Computed values

compound, symmetry, functional, remark, result
Ti2MnSe3S3, Cm, rVV10, -, cell volume V (Z = 2) 371.0 Å³
CoPt3Ge4, Pm, GGA-PBE, -, unit-cell volume 127.2 Å³; number of formula units Z 1
CdAl4As4Te, R3m, r²SCAN, -, "cell volume (hexagonal axes, 30 atoms) 746.1 Å³; volume per atom 24.87 Å³"
NaMgAsO4, I-4, SevenNet-0 (machine-learned potential), -, conventional cell volume 222.4 Å³; number of atoms in the cell 14
Li2NpPuN4, I-4m2, r²SCAN, -, unit-cell volume (16 atoms) 208.0 Å³; volume per atom 13.00 Å³
ScTa2Sn4, I4/mmm, HSE, -, conventional cell volume 302.5 Å³; number of formula units Z 2
Ca2TeBr2, C2/m, rVV10, -, volume of the unit cell 325.6 Å³; number of formula units Z 2; volume per atom 32.56 Å³
CuBSi, P6_3/mmc, GGA-PBEsol, -, volume of the unit cell 69.80 Å³; number of formula units Z 2
ZrTa2C, Cmmm, r²SCAN, -, volume of the conventional unit cell 130.3 Å³; number of formula units Z 2
SrNi2Si2N, I4/mmm, r²SCAN, -, unit-cell volume 173.3 Å³; number of formula units Z 2
La3N2S, P-3m1, r²SCAN, -, cell volume V (Z = 1) 124.4 Å³
FeMg2Al3Ga3, P-62m, r²SCAN, -, unit-cell volume 152.1 Å³; number of formula units Z 1
TaW, P2/m, SevenNet-0 (machine-learned potential), -, cell volume V (6 atoms) 102.7 Å³
Pt7IrO15F, R3, HSEsol, -, volume of the conventional unit cell (hexagonal axes) 691.9 Å³; number of atoms in the cell 72
orthorhombic BiTaO4, -, vdW-DF3-opt2, -, cell volume V 333.8 Å³; number of formula units Z 4
ZrHfSn, P4/nmm, optB88-vdW, -, unit cell volume 136.2 Å³; number of atoms in the cell 6
Zn2MoO4(SeO3), P2_1, HSE, -, conventional cell volume 318.1 Å³; number of formula units Z 2
Ta4C3Si, Pmm2, HISS+SOC, -, conventional cell volume 101.8 Å³; number of atoms in the cell 8
KNaAgF6, C2, r²SCAN, -, cell volume V 309.8 Å³; number of atoms in the cell 18; volume per atom 17.21 Å³
MgCd2ZnS4, Pmm2, r²SCAN, -, cell volume 185.1 Å³; number of atoms in the cell 8
Cd5Se4Te, R3m, r²SCAN, -, unit cell volume (hexagonal axes) 903.5 Å³; number of formula units Z 3
EuLaPd2Sb2, P-3m1, PBEsol+U, -, conventional cell volume (Z = 1) 151.0 Å³
BaPdMnGa, Cm, r²SCAN, -, unit cell volume 199.7 Å³; number of atoms in the cell 8
NiZnAs, F-43m, r²SCAN, -, volume of the conventional unit cell 177.0 Å³; number of atoms in the cell 12
InGaAl2As2Sb2, Fmm2, GGA-PBEsol, -, conventional cell volume 863.1 Å³; number of formula units Z 4
AuScTe3, C2/m, r2SCAN+rVV10, -, conventional cell volume (20 atoms) 595.4 Å³
Co4PdNi, P-6m2, MS-B86bl, -, cell volume V (Z = 1) 68.87 Å³; volume per atom 11.48 Å³
Ca8Cu2Al, C2/m, r²SCAN, -, volume of the unit cell (22 atoms) 692.8 Å³
La2GaFeO6, R-3, r²SCAN, not the ground state, "unit-cell volume (hexagonal axes, Z = 3) 359.8 Å³"
TiAl3N4, Pm-3m, GGA-PBEsol, -, cell volume (8 atoms) 69.17 Å³
Sn2SSe3, P3m1, PET-MAD-S 1.6+D3(BJ) (machine-learned potential), -, unit cell volume 151.4 Å³; number of formula units Z 1; volume per atom 25.24 Å³
Nb2N, Pnma, r²SCAN, -, cell volume V (Z = 4) 162.2 Å³